crystal, space group, case, functional, result
SrCaSc4O8, "Amm2, #38", -, DFT (PBEsol), formation energy from the elements -3.46 eV per atom
Cs2MgI2Cl2, "I4/mmm, #139", -0.75% uniaxial strain along [100], DFT (PBEsol), V/N 35.7 Å³/atom
Mg3MoN4, "C2/m, #12", -, DFT (r2SCAN), formation energy from the elements -0.97 eV per atom
Gd2RhAu, Amm2, -, DFT (r2SCAN), formation energy from the elements -0.83 eV per atom